First-principles data

Ni1 Si3 Ti1 Zr1 [No. 38] | PET-OMat-S (machine-learned potential) | unit cell volume (Z = 2) 181.8 Å³